DFT results

## Nb$_{2}$MoWSe$_{8}$ (space group Pm, no. 6)
r²SCAN+D3(BJ) results
volume of the unit cell: 253.6 Å³
number of formula units Z: 1
volume per atom: 21.13 Å³

## Na2CuO2 (space group I4/mmm)
SevenNet-l3i5 (machine-learned potential) results
unit cell volume (Z = 2): 144.6 Å³

## Fe$_{4}$RhPt (space group F$\bar{4}$3m, no. 216)
DFT-r2SCAN results
cell volume V (Z = 4): 307.2 Å³

## Mo(OH)$_{3}$ (space group P1, no. 1)
r²SCAN+rVV10 results
conventional cell volume (Z = 2): 111.2 Å³